Compound  Symmetry  Case  Functional  Remark  Result  observed
WCo3Al2  P4/mmm, No. 123  -  PBEsol+DMFT  -  Sommerfeld coefficient 8.250 mJ/(mol K²)  -
hafnium lanthanum oxynitride glass (Hf0.89La0.11O1.803N0.095)  -  -  r2SCAN+rVV10  a learned potential made the glass  vibrational entropy (300 K) 2.53 k_B per atom; vibrational zero-point energy 65.7 meV per atom  -
Ca3NiAl3Ge2  P-62m, No. 189  -  r2SCAN  -  hull distance 66 meV per atom; cohesive energy E_c 3.84 eV per atom; electronic DOS g(E_F) 0.32 per eV per atom; Sommerfeld constant without mass enhancement 6.84 mJ/(mol K²); crystal density 3.77 g cm⁻³  -
Ti2FeNi9  P4/mmm, No. 123  -  r2SCAN  -  hull distance 22 meV per atom; cohesive energy E_c 4.99 eV per atom; electronic DOS g(E_F) 0.35 per eV per atom; Sommerfeld constant without mass enhancement 10.0 mJ/(mol K²); crystal density 8.38 g cm⁻³  -
Mg2PdSn  Pmmn, No. 59  -  r2SCAN  -  hull distance 73 meV per atom; cohesive energy E_c 3.11 eV per atom; electronic DOS g(E_F) 0.23 per eV per atom; Sommerfeld constant without mass enhancement 2.16 mJ/(mol K²); crystal density 6.09 g cm⁻³; ΔH_f (incl. SOC) -0.409 eV per atom  -
KNaSe  F-43m, No. 216  -  PBEsol  -  linear CTE α_avg (300 K) 30.38 ×10⁻⁶ K⁻¹; thermodynamic Grüneisen parameter γ_th at 300 K 1.475; isobaric heat capacity C_p at T = 300 K 75.66 J/(mol K); 298.15 K entropy 126.24 J/(mol K)  -
Ta7Nb5  Cmmm  -  r2SCAN  -  hull distance 5 meV per atom; cohesive energy E_c 7.32 eV per atom; electronic DOS g(E_F) 1.33 per eV per atom; Sommerfeld constant without mass enhancement 37.7 mJ/(mol K²); crystal density 13.29 g cm⁻³; ΔH_f (incl. SOC) -0.005 eV per atom  -
KRuO3  R-3m, No. 166  -  PBEsol+DMFT  -  Sommerfeld coefficient 8.050 mJ/(mol K²)  -
Ba2LaNbO6  R-3, No. 148  -  r2SCAN  -  phonon contribution to the entropy (T = 50 K) 37 J/(mol K); phonon contribution to the entropy (T = 100 K) 100 J/(mol K); phonon contribution to the entropy (T = 200 K) 207 J/(mol K); phonon contribution to the entropy (T = 298 K) 286 J/(mol K); phonon contribution to the entropy (T = 600 K) 445 J/(mol K); phonon contribution to the entropy (T = 1000 K) 569 J/(mol K)  -
PdPtNi2Ge2  P4mm, No. 99  -  PBEsol+DMFT  -  Sommerfeld coefficient 2.634 mJ/(mol K²)  -
EuFe4Sb12  Im-3  -  r2SCAN  -  constant-volume heat capacity at 50 K 153 J/(mol K); constant-volume heat capacity at 100 K 298 J/(mol K); constant-volume heat capacity at 200 K 382 J/(mol K); constant-volume heat capacity at 298 K 405 J/(mol K); constant-volume heat capacity at 600 K 418 J/(mol K); constant-volume heat capacity at 1000 K 422 J/(mol K)  -
Zn2Sn2SbAs3  C2  -  r2SCAN+rVV10  -  phonon contribution to the entropy (T = 50 K) 44.0 J/(mol K); phonon contribution to the entropy (T = 100 K) 114.4 J/(mol K); phonon contribution to the entropy (T = 200 K) 224.8 J/(mol K); phonon contribution to the entropy (T = 298 K) 298.4 J/(mol K); phonon contribution to the entropy (T = 600 K) 434.4 J/(mol K); phonon contribution to the entropy (T = 1000 K) 535.2 J/(mol K)  -
Sr2CaPt  Cmcm, No. 63  -  r2SCAN+rVV10  -  hull distance 37 meV per atom; cohesive energy E_c 3.59 eV per atom; electronic DOS g(E_F) 0.44 per eV per atom; Sommerfeld constant without mass enhancement 4.12 mJ/(mol K²); crystal density 4.85 g cm⁻³; ΔH_f (incl. SOC) -0.504 eV per atom  -
Y11In9Ga4  Cmmm, No. 65  -  r2SCAN  -  hull distance 30 meV per atom; cohesive energy E_c 3.91 eV per atom; electronic DOS g(E_F) 0.35 per eV per atom; Sommerfeld constant without mass enhancement 19.7 mJ/(mol K²); crystal density 6.31 g cm⁻³  -
V4AlC3 MAX phase  P63/mmc, No. 194  -  r2SCAN  -  constant-volume heat capacity at 50 K 6.4 J/(mol K); constant-volume heat capacity at 100 K 42.4 J/(mol K); constant-volume heat capacity at 200 K 105.6 J/(mol K); constant-volume heat capacity at 298 K 141.6 J/(mol K); constant-volume heat capacity at 600 K 180.8 J/(mol K); constant-volume heat capacity at 1000 K 192.8 J/(mol K)  -
LiRuO3 (11-20)  R3c, No. 161  5.0 Å slab  PBEsol+DMFT  -  Sommerfeld coefficient 12.105 mJ/(mol K²)  -
Hf2TiN  Cmmm, No. 65  -  PBEsol+DMFT  -  Sommerfeld coefficient 6.616 mJ/(mol K²)  -
Sr2CaZn3Sn4  P-4m2, No. 115  -  r2SCAN  -  hull distance 99 meV per atom; cohesive energy E_c 2.77 eV per atom; electronic DOS g(E_F) 0.20 per eV per atom; Sommerfeld constant without mass enhancement 4.8 mJ/(mol K²); crystal density 5.51 g cm⁻³; ΔH_f (incl. SOC) -0.457 eV per atom  -
Pu2AsS  R-3m  -  r2SCAN  -  hull distance 13 meV per atom; cohesive energy E_c 4.88 eV per atom; electronic DOS g(E_F) 1.69 per eV per atom; Sommerfeld constant without mass enhancement 15.92 mJ/(mol K²); crystal density 10.21 g cm⁻³; ΔH_f (incl. SOC) -1.784 eV per atom  -
B1 sodium bromide (NaBr)  -  -  PBEsol  -  linear CTE α_avg (300 K) 39.80 ×10⁻⁶ K⁻¹; thermodynamic Grüneisen parameter γ_th at 300 K 1.673; isobaric heat capacity C_p at T = 300 K 51.48 J/(mol K); 298.15 K entropy 86.32 J/(mol K)  linear thermal expansion coefficient = 42 10⁻⁶/K (300 K), Grüneisen parameter = 1.72, heat capacity = 51.38 J/(mol K) (298 K), standard entropy = 87.2 J/(mol K) (298 K)
ordered Ta2.5Nb0.5Ru2  C2/m, No. 12  -  r2SCAN  -  hull distance 55 meV per atom; cohesive energy E_c 7.47 eV per atom; electronic DOS g(E_F) 0.70 per eV per atom; Sommerfeld constant without mass enhancement 8.30 mJ/(mol K²); crystal density 14.49 g cm⁻³; ΔH_f (incl. SOC) -0.343 eV per atom  -
Tb2Ni2Sn (100)  P4/mbm, No. 127  3.6 Å slab  PBEsol+DMFT  -  Sommerfeld coefficient 7.540 mJ/(mol K²)  -
SrMg2O3  Immm, No. 71  -  PET-MAD, harmonic, on a structure that the potential relaxed and DFT didn't  -  upper edge divided by lower edge of the lowest-frequency gap in the phonon spectrum computed with a machine-learning force field (1 without a gap) 1; E_ZP (ML potential) 64.2 meV per atom; vibrational entropy at 298 K by a learned potential 111.0 J/(mol K)  -
Sr8Ca3  C2/m, No. 12  -  r2SCAN  -  hull distance 24 meV per atom; cohesive energy E_c 1.86 eV per atom; electronic DOS g(E_F) 0.90 per eV per atom; Sommerfeld constant without mass enhancement 23.2 mJ/(mol K²); crystal density 2.35 g cm⁻³  -
Zr3Cu4  I4/mmm  -  r2SCAN  -  hull distance 54 meV per atom; cohesive energy E_c 4.79 eV per atom; electronic DOS g(E_F) 0.38 per eV per atom; Sommerfeld constant without mass enhancement 6.30 mJ/(mol K²); crystal density 7.61 g cm⁻³  -
MgTe  P63/m  -  r2SCAN+rVV10  -  phonon contribution to the entropy (T = 50 K) 15.8 J/(mol K); phonon contribution to the entropy (T = 100 K) 33.8 J/(mol K); phonon contribution to the entropy (T = 200 K) 60.6 J/(mol K); phonon contribution to the entropy (T = 298 K) 78.8 J/(mol K); phonon contribution to the entropy (T = 600 K) 112.4 J/(mol K); phonon contribution to the entropy (T = 1000 K) 137.6 J/(mol K)  MgTe (phase not stated): standard entropy = 74.5 J/(mol K) (298 K)
YScW2C3  Cm, No. 8  -  r2SCAN  -  hull distance 25 meV per atom; cohesive energy E_c 7.15 eV per atom; electronic DOS g(E_F) 0.24 per eV per atom; Sommerfeld constant without mass enhancement 3.92 mJ/(mol K²); crystal density 9.14 g cm⁻³; ΔH_f (incl. SOC) -0.432 eV per atom  -
Cd3MnO4  Pm-3m  element: O  r2SCAN+U, harmonic, at constant volume  -  r2SCAN+U harmonic constant-volume heat capacity at 298 K 176.8 J/(mol K)  -
Ca2LaIn3  Cmmm, No. 65  -  r2SCAN  -  hull distance 6 meV per atom; cohesive energy E_c 3.15 eV per atom; electronic DOS g(E_F) 0.43 per eV per atom; Sommerfeld constant without mass enhancement 6.06 mJ/(mol K²); crystal density 5.33 g cm⁻³  -
TiPt2CoGe2  P-6m2  -  PBEsol+DMFT  -  Sommerfeld coefficient 23.502 mJ/(mol K²)  -
Ca2Rh4InSb3  P-4m2, No. 115  -  r2SCAN  -  hull distance 46 meV per atom; cohesive energy E_c 4.33 eV per atom; electronic DOS g(E_F) 0.54 per eV per atom; Sommerfeld constant without mass enhancement 12.7 mJ/(mol K²); crystal density 7.68 g cm⁻³; ΔH_f (incl. SOC) -0.730 eV per atom  -
RbNi(CO3)2  C2/c  -  r2SCAN+U  -  hull distance 88 meV per atom; electronic DOS g(E_F) 0.46 per eV per atom; Sommerfeld constant without mass enhancement 10.8 mJ/(mol K²); crystal density 3.48 g cm⁻³  -